Task: estimate the r²SCAN shifted to the HSE06 gap result for rhombohedral ZnPdO3 (R-3, rhombohedral).
Answer: ordinary-ray index of refraction at a wavelength of 589 nm 3.05 and real part of the refractive index for E ∥ c at 589 nm 2.98

Q: What does r²SCAN+U give for monoclinic Ge2V2O7 (C2/c, monoclinic)?
A: The mean vibrational wavenumber of the Ge sublattice is 296 1/cm, the mean vibrational wavenumber of the V sublattice is 311 1/cm and the mean vibrational wavenumber of the O sublattice is 471 1/cm.

Task: estimate the r²SCAN+rVV10 result for cubic HfW2(100) on top of defect chalcopyrite ZnAl2Te4(100) (remark: this method failed a lab check: work of separation).
Answer: ideal work of separation 2.41 J m⁻²

Task: estimate the r²SCAN+U+rVV10 result for FeSb(PO4)2 (P21/m).
Answer: E_f -2.1 eV per atom